{"compound": "amorphous Hf78Al22 oxide", "method": "r2SCAN+rVV10", "remark": "a learned potential made the glass", "harmonic specific heat at 100 K [J/g·K]": 0.120, "harmonic specific heat at 150 K [J/g·K]": 0.183, "harmonic specific heat at 200 K [J/g·K]": 0.234, "harmonic specific heat at 250 K [J/g·K]": 0.274, "harmonic specific heat at room temperature [J/g·K]": 0.303, "harmonic specific heat at 400 K [J/g·K]": 0.341}
{"compound": "glassy Sb57Te28Se15", "method": "r2SCAN+rVV10", "remark": "a learned potential made the glass", "harmonic specific heat at 500 K [J/g·K]": 0.211, "harmonic specific heat at 600 K [J/g·K]": 0.212}
{"compound": "amorphous Si61Al15Mg13B11 oxynitride with 45% N", "method": "r2SCAN+rVV10", "remark": "a learned potential made the glass", "harmonic specific heat at 500 K [J/g·K]": 1.01, "harmonic specific heat at 600 K [J/g·K]": 1.07}
{"compound": "glassy Te56S20Sb15Ge9", "method": "r2SCAN+rVV10", "remark": "a learned potential made the glass", "harmonic specific heat at 100 K [J/g·K]": 0.183, "harmonic specific heat at 150 K [J/g·K]": 0.209, "harmonic specific heat at 200 K [J/g·K]": 0.221, "harmonic specific heat at 250 K [J/g·K]": 0.228, "harmonic specific heat at room temperature [J/g·K]": 0.232, "harmonic specific heat at 400 K [J/g·K]": 0.237}
{"compound": "glassy Se44Ga28Si20Ge8", "method": "r2SCAN+rVV10", "remark": "a learned potential made the glass", "harmonic specific heat at 500 K [J/g·K]": 0.368, "harmonic specific heat at 600 K [J/g·K]": 0.371}
{"compound": "glassy In2O3-SiO2-GeO2 (34.2 mol% In2O3 and 29.5 mol% GeO2, balance SiO2)", "method": "r2SCAN+rVV10", "remark": "a learned potential made the glass", "harmonic specific heat at 500 K [J/g·K]": 0.536, "harmonic specific heat at 600 K [J/g·K]": 0.559}
{"compound": "glassy Se43S31As26", "method": "r2SCAN+rVV10", "remark": "a learned potential made the glass", "harmonic specific heat at 100 K [J/g·K]": 0.252, "harmonic specific heat at 150 K [J/g·K]": 0.307, "harmonic specific heat at 200 K [J/g·K]": 0.338, "harmonic specific heat at 250 K [J/g·K]": 0.355, "harmonic specific heat at room temperature [J/g·K]": 0.366, "harmonic specific heat at 400 K [J/g·K]": 0.377}
{"compound": "glassy Si0.86Ca0.14O0.59N0.85", "method": "r2SCAN+rVV10", "remark": "a learned potential made the glass", "harmonic specific heat at 500 K [J/g·K]": 0.937, "harmonic specific heat at 600 K [J/g·K]": 1.00}
{"compound": "glassy Se57S27Ge16", "method": "r2SCAN+rVV10", "remark": "a learned potential made the glass", "harmonic specific heat at 500 K [J/g·K]": 0.371, "harmonic specific heat at 600 K [J/g·K]": 0.374}
{"compound": "glassy La2O3-HfO2 (36.1 mol% La2O3, balance HfO2)", "method": "r2SCAN+rVV10", "remark": "a learned potential made the glass", "harmonic specific heat at 500 K [J/g·K]": 0.338, "harmonic specific heat at 600 K [J/g·K]": 0.347}
{"compound": "amorphous Al53La47 oxide", "method": "r2SCAN+rVV10", "remark": "a learned potential made the glass", "harmonic specific heat at 100 K [J/g·K]": 0.191, "harmonic specific heat at 150 K [J/g·K]": 0.281, "harmonic specific heat at 200 K [J/g·K]": 0.351, "harmonic specific heat at 250 K [J/g·K]": 0.404, "harmonic specific heat at room temperature [J/g·K]": 0.444, "harmonic specific heat at 400 K [J/g·K]": 0.498}
{"compound": "non-crystalline Co86Hf14", "method": "r2SCAN", "remark": "a learned potential made the glass", "harmonic specific heat at 100 K [J/g·K]": 0.196, "harmonic specific heat at 150 K [J/g·K]": 0.255, "harmonic specific heat at 200 K [J/g·K]": 0.283, "harmonic specific heat at 250 K [J/g·K]": 0.298, "harmonic specific heat at room temperature [J/g·K]": 0.307, "harmonic specific heat at 400 K [J/g·K]": 0.317}
{"compound": "glassy Ge32Sb29Te29Se10", "method": "r2SCAN+rVV10", "remark": "a learned potential made the glass", "harmonic specific heat at 500 K [J/g·K]": 0.238, "harmonic specific heat at 600 K [J/g·K]": 0.239}
{"compound": "glassy S50Te23Ge20Sb7", "method": "r2SCAN+rVV10", "remark": "a learned potential made the glass", "harmonic specific heat at 100 K [J/g·K]": 0.218, "harmonic specific heat at 150 K [J/g·K]": 0.271, "harmonic specific heat at 200 K [J/g·K]": 0.302, "harmonic specific heat at 250 K [J/g·K]": 0.321, "harmonic specific heat at room temperature [J/g·K]": 0.332, "harmonic specific heat at 400 K [J/g·K]": 0.345}
{"compound": "amorphous Sn69W16Zn15 oxide", "method": "r2SCAN+rVV10", "remark": "a learned potential made the glass", "harmonic specific heat at 100 K [J/g·K]": 0.160, "harmonic specific heat at 150 K [J/g·K]": 0.234, "harmonic specific heat at 200 K [J/g·K]": 0.292, "harmonic specific heat at 250 K [J/g·K]": 0.335, "harmonic specific heat at room temperature [J/g·K]": 0.367, "harmonic specific heat at 400 K [J/g·K]": 0.410}
{"compound": "glassy SiO2-SrO-K2O (22.8 mol% SrO and 8.7 mol% K2O, balance SiO2)", "method": "r2SCAN+rVV10", "remark": "a learned potential made the glass", "harmonic specific heat at 500 K [J/g·K]": 0.782, "harmonic specific heat at 600 K [J/g·K]": 0.823}